Calculated properties

- ClCoHO in P63mc: HSE magnitude of the largest Co magnetic moment within atomic spheres 2.62 Bohr magnetons
- ungemachite (K3Na8Fe(NO3)2(SO4)6·6H2O): HSE magnitude of the largest Fe magnetic moment within atomic spheres 4.09 Bohr magnetons
- cobalt dioxide (CoO2) in Pnma: HSE magnitude of the largest Co magnetic moment within atomic spheres 0.86 Bohr magnetons, magnitude of the largest O magnetic moment within atomic spheres 0.13 Bohr magnetons
- F5MnRb3 in I4/mcm: HSE magnitude of the largest Mn magnetic moment within atomic spheres 4.03 Bohr magnetons
- Mo2O13P3 in P21/c: HSE magnitude of the largest Mo magnetic moment within atomic spheres 0.41 Bohr magnetons
- C4H12CuN8 in P-1: HSE magnitude of the largest Cu magnetic moment within atomic spheres 0.67 Bohr magnetons
- Cs2F6PdTl in Fm-3m: HSE magnitude of the largest Pd magnetic moment within atomic spheres 0.63 Bohr magnetons
- Cs3Cu2HgF9 in P-3m1: HSE magnitude of the largest Cu magnetic moment within atomic spheres 0.86 Bohr magnetons
- BiMnO6Rh in P42nm: HSE magnitude of the largest Mn magnetic moment within atomic spheres 2.73 Bohr magnetons
- Ca6VO8 in I4/mmm: HSE magnitude of the largest V magnetic moment within atomic spheres 0.82 Bohr magnetons
- O5SiVZn in P-1: HSE magnitude of the largest V magnetic moment within atomic spheres 0.81 Bohr magnetons
- RbMnSn2Cl8 in P-1: HSE magnitude of the largest Mn magnetic moment within atomic spheres 3.74 Bohr magnetons
- CoCu2LaO7Ra2 in Pmmm: HSE magnitude of the largest Co magnetic moment within atomic spheres 1.70 Bohr magnetons, magnitude of the largest Cu magnetic moment within atomic spheres 0.67 Bohr magnetons
- CoMn2O9Sr4 in P1: HSE magnitude of the largest Co magnetic moment within atomic spheres 2.62 Bohr magnetons, magnitude of the largest Mn magnetic moment within atomic spheres 2.57 Bohr magnetons
- MnNb2O9Sr3 in P-3m1: HSE magnitude of the largest Mn magnetic moment within atomic spheres 4.16 Bohr magnetons
- CoMnO4 in Pmc21: HSE magnitude of the largest Mn magnetic moment within atomic spheres 2.68 Bohr magnetons, magnitude of the largest Co magnetic moment within atomic spheres 1.11 Bohr magnetons
- O12PbY6 in P-1: HSE magnitude of the largest O magnetic moment within atomic spheres 0.46 Bohr magnetons
- Cl5MnNa in C2/c: HSE magnitude of the largest Mn magnetic moment within atomic spheres 3.22 Bohr magnetons, magnitude of the largest Cl magnetic moment within atomic spheres 0.16 Bohr magnetons
- Fe8Mn3O16Zn in R3m: HSE magnitude of the largest Fe magnetic moment within atomic spheres 4.04 Bohr magnetons, magnitude of the largest Mn magnetic moment within atomic spheres 3.96 Bohr magnetons, magnitude of the largest O magnetic moment within atomic spheres 0.29 Bohr magnetons
- Cl6Se4Ta in P-1: HSE magnitude of the largest Se magnetic moment within atomic spheres 0.14 Bohr magnetons
- S2Sc3 in R-3m: HSE magnitude of the largest Sc magnetic moment within atomic spheres 0.19 Bohr magnetons
- CoFeO8Sr4 in Cmmm: HSE magnitude of the largest Fe magnetic moment within atomic spheres 3.00 Bohr magnetons, magnitude of the largest Co magnetic moment within atomic spheres 2.92 Bohr magnetons, magnitude of the largest O magnetic moment within atomic spheres 0.18 Bohr magnetons
- beta-sodium titanium pyrophosphate: HSE magnitude of the largest Ti magnetic moment within atomic spheres 0.70 Bohr magnetons
- I4O3W2 in P2/m: HSE magnitude of the largest W magnetic moment within atomic spheres 0.40 Bohr magnetons
- Cl8CoMg3 in R-3m: HSE magnitude of the largest Co magnetic moment within atomic spheres 2.69 Bohr magnetons
- Cu8O8(NO3) in Fmm2: HSE magnitude of the largest Cu magnetic moment within atomic spheres 0.73 Bohr magnetons, magnitude of the largest O magnetic moment within atomic spheres 0.16 Bohr magnetons
- BaF6Mo in P-1: HSE magnitude of the largest Mo magnetic moment within atomic spheres 1.09 Bohr magnetons
- tavorite-type basic ferric sulfate: HSE magnitude of the largest Fe magnetic moment within atomic spheres 4.07 Bohr magnetons [lab value: Fe(SO4)(OH) (Pnma): ordered moment 4.55 μB (for Fe, 4.2 K, neutron powder diffraction)]
- Cu2La2O5 in Ima2: HSE magnitude of the largest Cu magnetic moment within atomic spheres 0.69 Bohr magnetons
- Ca2Ir3RhSb4 in P-4m2: HSE magnitude of the largest Rh magnetic moment within atomic spheres 0.40 Bohr magnetons, magnitude of the largest Ir magnetic moment within atomic spheres 0.24 Bohr magnetons
- NaCoInF6 in P-31c: HSE magnitude of the largest Co magnetic moment within atomic spheres 2.66 Bohr magnetons
- CCo2HfSi in Cmcm: HSE magnitude of the largest Co magnetic moment within atomic spheres 1.00 Bohr magnetons, magnitude of the largest Hf magnetic moment within atomic spheres 0.13 Bohr magnetons